When RbNaMgP2O7 in Pna21 is calculated with HSE06, the theoretical band gap is 6.17 eV.
When CsTl2InCl6 in R-3 is calculated with r²SCAN+rVV10, the theoretical band gap is 4.10 eV.